Nd5Co2O12 (C2/m) by r2SCAN, with independent particles => film k at 365 nm 0.86, film n at 365 nm 2.09
IrTe3 (Pnnm) by r2SCAN+rVV10 with the gap of HSE06, with independent particles => film k at 365 nm 2.73, film n at 365 nm 3.46